Computed values

Task: estimate the r²SCAN result for CoPdPt3 [C2/m].
Answer: rigidity modulus 82.9 GPa, tensile modulus 222 GPa, transverse contraction ratio 0.34, ρ 17.1 g/cm³, inverse volume compressibility 228 GPa and universal anisotropy index A^U 0.57

Q: What does r²SCAN give for BaPd2Zn9 [I41/amd]?
A: The rigidity modulus is 26.0 GPa, the tensile modulus is 70.5 GPa, the transverse contraction ratio is 0.36, the ρ is 7.73 g/cm³, the inverse volume compressibility is 82.3 GPa and the universal anisotropy index A^U is 0.60.

Task: estimate the r²SCAN result for RbAmO2(CO3) [P63/mmc].
Answer: rigidity modulus 19.7 GPa, tensile modulus 49.7 GPa, transverse contraction ratio 0.26, ρ 5.80 g/cm³, inverse volume compressibility 24.4 GPa and universal anisotropy index A^U 1.7

Task: estimate the r²SCAN result for LaAsO4 [I41/amd].
Answer: rigidity modulus 37.0 GPa, tensile modulus 100 GPa, transverse contraction ratio 0.36, ρ 5.13 g/cm³, inverse volume compressibility 114 GPa and universal anisotropy index A^U 5.1

Task: estimate the r²SCAN result for ordered Cs0.5Rb0.5AgNO3F [P-6m2].
Answer: rigidity modulus 6 GPa and tensile modulus 18 GPa

Task: estimate the r²SCAN result for ZnZr4S8 [R-3m].
Answer: rigidity modulus 25.9 GPa, tensile modulus 65.3 GPa, transverse contraction ratio 0.26, ρ 4.05 g/cm³, inverse volume compressibility 40.8 GPa and universal anisotropy index A^U 2.8

Task: estimate the r2SCAN+rVV10 result for YBiSe [P4/nmm].
Answer: rigidity modulus 39.0 GPa, tensile modulus 98.8 GPa, transverse contraction ratio 0.27, ρ 7.82 g/cm³, inverse volume compressibility 70.1 GPa and universal anisotropy index A^U 1.2

Experimentally, NaSb (P21/c) has a density of 4.03 g/cm³ (monoclinic, calculated from crystal structure).
Q: What does r2SCAN+rVV10 give for NaSb [P21/c]?
A: The rigidity modulus is 11.1 GPa, the tensile modulus is 28.7 GPa, the transverse contraction ratio is 0.30, the ρ is 4.12 g/cm³, the inverse volume compressibility is 23.6 GPa and the universal anisotropy index A^U is 0.49.

Task: estimate the r2SCAN+rVV10 result for SrGa2Te4 [P4/nbm].
Answer: rigidity modulus 18 GPa and tensile modulus 44 GPa

Q: What does r2SCAN+rVV10 give for NH4In8(PH4)I10 [P-4]?
A: The rigidity modulus is 5.9 GPa and the tensile modulus is 15.7 GPa.

Task: estimate the r²SCAN result for Sr2Cu4AlGe3 [P-4m2].
Answer: rigidity modulus 45.4 GPa, tensile modulus 114 GPa, transverse contraction ratio 0.26, ρ 6.10 g/cm³, inverse volume compressibility 78.7 GPa and universal anisotropy index A^U 0.40

Q: What does r²SCAN give for Sc2Mg2Au3 [R-3m]?
A: The rigidity modulus is 30.6 GPa, the tensile modulus is 81.1 GPa, the transverse contraction ratio is 0.33, the ρ is 8.46 g/cm³, the inverse volume compressibility is 77.5 GPa and the universal anisotropy index A^U is 0.17.

Q: What does r²SCAN give for Ba3LaAu4 [P4/mmm]?
A: The rigidity modulus is 16.4 GPa, the tensile modulus is 43.7 GPa, the transverse contraction ratio is 0.33, the ρ is 9.13 g/cm³, the inverse volume compressibility is 42.6 GPa and the universal anisotropy index A^U is 0.18.

Q: What does r2SCAN+rVV10 give for C5H6O4S3 [C2/c]?
A: The rigidity modulus is 8.8 GPa, the tensile modulus is 22.7 GPa, the transverse contraction ratio is 0.29, the ρ is 1.86 g/cm³, the inverse volume compressibility is 17.6 GPa and the universal anisotropy index A^U is 0.78.

Task: estimate the r²SCAN result for Nb2WB2 [P4/mbm].
Answer: rigidity modulus 205 GPa, tensile modulus 496 GPa, transverse contraction ratio 0.21, ρ 10.6 g/cm³, inverse volume compressibility 285 GPa and universal anisotropy index A^U 0.06

Q: What does r²SCAN give for Y2RuZn3 [R-3m]?
A: The rigidity modulus is 48.6 GPa, the tensile modulus is 126 GPa, the transverse contraction ratio is 0.29, the ρ is 7.25 g/cm³, the inverse volume compressibility is 101 GPa and the universal anisotropy index A^U is 0.65.

Task: estimate the r²SCAN result for Ba2CoAgN [P4/mmm].
Answer: rigidity modulus 27.8 GPa, tensile modulus 71.2 GPa, transverse contraction ratio 0.28, ρ 6.25 g/cm³, inverse volume compressibility 52.5 GPa and universal anisotropy index A^U 2.0

Q: What does r2SCAN+U give for Cd2Pd3O8 [C2/m]?
A: The rigidity modulus is 44 GPa and the tensile modulus is 120 GPa.

Q: What does r²SCAN give for Ca2Zn3 [Immm]?
A: The rigidity modulus is 26.7 GPa, the tensile modulus is 66.9 GPa, the transverse contraction ratio is 0.25, the ρ is 4.10 g/cm³, the inverse volume compressibility is 44.3 GPa and the universal anisotropy index A^U is 0.87.

Task: estimate the r²SCAN result for Ni21Ga2B6 [Fm-3m].
Answer: rigidity modulus 91.5 GPa, tensile modulus 244 GPa, transverse contraction ratio 0.33, ρ 8.55 g/cm³, inverse volume compressibility 241 GPa and universal anisotropy index A^U 0.02

Q: What does r²SCAN give for Ti4C2AsP [P-6m2]?
A: The rigidity modulus is 97.7 GPa, the tensile modulus is 250 GPa, the transverse contraction ratio is 0.28, the ρ is 5.16 g/cm³, the inverse volume compressibility is 186 GPa and the universal anisotropy index A^U is 1.1.

Task: estimate the r²SCAN result for MgSc2ON2 [P21/m].
Answer: rigidity modulus 133 GPa and tensile modulus 321 GPa

Q: What does r²SCAN give for BaCu2SnGe [P4/nmm]?
A: The rigidity modulus is 37.9 GPa, the tensile modulus is 95.7 GPa, the transverse contraction ratio is 0.26, the ρ is 7.02 g/cm³, the inverse volume compressibility is 67.2 GPa and the universal anisotropy index A^U is 0.20.

Task: estimate the r²SCAN result for BaCu5GaP2 [P4/mmm].
Answer: rigidity modulus 38.8 GPa, tensile modulus 101 GPa, transverse contraction ratio 0.30, ρ 6.67 g/cm³, inverse volume compressibility 85.2 GPa and universal anisotropy index A^U 1.7